First-principles data

Within r2SCAN, Er2Mg3Ru (space group P4/mmm) is found to have a states at the Fermi level per eV per atom of its element (Er 5d) of 0.43 and a states at the Fermi level per eV per atom of its element (Ru 4d) of 0.35.
Within HSE06, Ra2GdCu2CoO7 (space group Pmmm) is found to have a sizes of the largest moments within atomic spheres (Gd) of 6.91 μB, a sizes of the largest moments within atomic spheres (Co) of 1.69 μB and a sizes of the largest moments within atomic spheres (Cu) of 0.67 μB.
Within r2SCAN+U+rVV10, Fr3Fe2Cl9 (space group P63/mmc) (at 300 K) is found to have a lattice thermal conductivity (a) of 0.67 W/(m K), a lattice thermal conductivity (b) of 0.67 W/(m K) and a lattice thermal conductivity (c) of 0.59 W/(m K).
Within r2SCAN, orthorhombic MgZnPdO₄ (space group Imma) is found to have an elastic constant (C44) of 83.3 GPa, an elastic constant (C55) of 70.0 GPa and an elastic constant (C66) of 51.3 GPa.
Within PBEsol, orthorhombic Ag₂Al (space group Immm) is found to have a density of states within about 0.4 eV of the Fermi level of 0.245 states/eV per atom.
Within rev-vdW-DF2, trigonal MgGeIn₂O₅ (space group P3m1) (keeping the CdGeIn₂O₅ lattice) is found to have a theoretical smallest direct gap of 1.079 eV.
Nd4PdO7 (space group P-1) was studied in r2SCAN, where its shear modulus equals 58.5 GPa, its Young's modulus equals 154 GPa, its Poisson ratio equals 0.32, its density equals 7.32 g/cm³, its hydrostatic bulk modulus equals 136 GPa and its universal anisotropy index equals 0.53.
triclinic C₁₆H₂Br₂F₁₀N₄ (space group P1̄) was studied in vdW-DF2 (remark: doubtful), where its hole mass (harmonic mean over directions) equals 2.883 m_e.
Within r2SCAN, the ScSe/InAs(001) contact is found to have an interface energy of 0.11 J/m².
Within r2SCAN with HSE06's shift, amorphous Sn70Ga30 oxide (remark: a learned potential made the glass) is found to have a refractive index at 633 nm of 2.023.
Mg2HfZr (space group P4mm) was studied in r2SCAN, where its resistivity times mean free path along worst axis equals 34.6 ×10⁻¹⁶ Ω m².
rhombohedral Fe₃Rh₄Zn (space group R3̄m) was studied in r2SCAN, where its states at the Fermi level per eV per atom of its element (Fe 3d) equals 0.53, its states at the Fermi level per eV per atom of its element (Rh 4d) equals 0.14 and its states at the Fermi level per eV per atom of its element (Zn 3d) equals 0.005.